Calculated properties

[r²SCAN+rVV10] NdLiS2 in P21/c, neutral V_S, S-rich growth conditions: formation energy = 4.60 eV
[PBEsol] MgFeRhPt in F-43m, neutral Mg vacancy, 32-atom cell, from the pure elements: formation energy = 2.10 eV
[PBEsol] Sn3Ge5SeTe7 in P1, neutral Te interstitial, 32-atom cell, from the pure elements: formation energy = 2.53 eV
[r2SCAN] Ga9Pt2Y3 in Immm, neutral V_Ga, Wyck. 2d, frac. coords [0.5, 0, 0.5], Ga-rich regime: formation energy = 0.81 eV
[r2SCAN] Ag6Au8Pt in R-3, neutral V_Au (next to 6 Ag and 7 Au), 30-site supercell, all Δμ = 0 relative to the elemental phases: formation energy = 0.65 eV
[r2SCAN] Al3Pd2U in P6/mmm, neutral V_Al, 36-site supercell, all Δμ = 0 relative to the elemental phases (remark: not the ground state; doubtful: it includes the strain energy of another functional's geometry): formation energy = 2.67 eV
[r2SCAN] GeSi2 in Fmmm, neutral Ge vacancy (next to 2 Ge and 2 Si), 60-atom cell, Si-rich: formation energy = 3.35 eV
[revTPSS] HfZrSn2S8 in C2/m, neutral S vacancy (next to 2 Sn and 1 Zr), 24-atom cell, from the pure elements (remark: doubtful: it includes the strain energy of another functional's geometry): formation energy = 1.39 eV
[rVV10] As10Te3 in R-3m, neutral As_Te (3-fold site), 52-atom host supercell, As-rich regime: formation energy = -0.06 eV
[r2SCAN] MgCd2Hg2S5 in Imm2, neutral Cd vacancy (site 2 of 2), 30-atom cell, from the pure elements: formation energy = 4.42 eV
[r2SCAN] CaFe2SiP in I4mm, neutral Ca vacancy, 25-atom cell, from the pure elements (remark: doubtful: the cells may be in different spin or electronic states, so their differences needn't come from the stated change): formation energy = 2.57 eV
[PBEsol] TiMg6O8 in Fm-3m, neutral V_O (6-fold site), 30-site supercell, all Δμ = 0 relative to the elemental phases: formation energy = 6.74 eV
[PBEsol] Ta2WMo2 in Fmm2, neutral Mo vacancy (8-fold site), 35-atom cell, from the pure elements: formation energy = 4.10 eV
[LDA] Al2Cs2P2O9 in P-1, neutral V_P, 45-site supercell, all Δμ = 0 relative to the elemental phases (remark: doubtful: it includes the strain energy of another functional's geometry): formation energy = 12.25 eV
[r²SCAN+rVV10] GaYSr2Te5 in Cmc21, neutral V_Te, under Te-rich growth conditions, 4a site at x = 0, y = 0.5, z = 0.92: formation energy = 1.86 eV
[r2SCAN] MnKF2Cl2 in C2/m, neutral V_K, 24-site supercell, all Δμ = 0 relative to the elemental phases (remark: not the ground state): formation energy = 5.31 eV
[r2SCAN] Ag2Ba3S4 in C2/m, neutral V_S, S-rich growth conditions: formation energy = 3.05 eV
[r2SCAN] NbZr4CN4 in R-3m, neutral V_Zr (next to 6 N), 30-site supercell, all Δμ = 0 relative to the elemental phases: formation energy = 2.74 eV
[r²SCAN+rVV10] ordered In0.2Ga0.2Al0.6As in Cm, neutral V_As (site 2 of 5), 30-site supercell, all Δμ = 0 relative to the elemental phases (remark: doubtful: it includes the strain energy of another functional's geometry): formation energy = 4.50 eV
[r²SCAN+rVV10] ordered In0.2Ga0.8Sb in R3m, neutral V_In, In-rich growth conditions: formation energy = 1.23 eV
[SevenNet-l3i5 (machine-learned potential)] RhLa2CaBa in P4/mmm, neutral V_Ba, 30-site supercell, all Δμ = 0 relative to the elemental phases: formation energy = 0.34 eV
[r²SCAN+SOC] CuAg9 in Pmmm, neutral B_i, 40-atom host supercell, Cu-rich regime (remark: doubtful: it includes the strain energy of another functional's geometry): formation energy = 1.62 eV
[WC] Mo2Rh5Co in Amm2, neutral O interstitial, 32-atom cell, from the pure elements (remark: doubtful: it includes the strain energy of another functional's geometry): formation energy = 0.09 eV
[r2SCAN] ZnYPO in R-3m, neutral V_P, P-rich growth conditions: formation energy = 3.23 eV
[r2SCAN] Ba2BiNbO6 in R3, neutral Ba interstitial, 30-atom cell, from the pure elements: formation energy = 1.66 eV
[r2SCAN] grossite Al4CaO7, neutral V_Al, at (0.12, 0.44, 0.74), Wyckoff 8f, μ_Al at the Al-rich limit: formation energy = 12.60 eV
[r²SCAN+rVV10] V15Co in Cmmm, neutral V vacancy (site 2 of 7), 32-atom cell, Co-rich: formation energy = 3.13 eV
[HSE06+D3(BJ)] PtTiSTe3 in P3m1, neutral V_Te (site 2 of 3), 24-site supercell, all Δμ = 0 relative to the elemental phases (remark: doubtful: it includes the strain energy of another functional's geometry): formation energy = 2.13 eV
[r²SCAN+rVV10] MgZnSe2 in Pmn21, neutral Zn vacancy, Zn-rich: formation energy = 4.19 eV
[PBEsol] WTi2SnS8 in C2/m, neutral Sn-on-Ti antisite, 36-atom cell, from the pure elements: formation energy = 3.09 eV
[PBEsol] hP16-WB3, neutral N_i, 48-atom host supercell, B-rich regime: formation energy = 3.94 eV
[r2SCAN] W2Ag2O7 in P-1, neutral V_Ag, Wyckoff 2i, x = 0.22, y = 0.83, z = 0.54, silver-rich growth: formation energy = 1.23 eV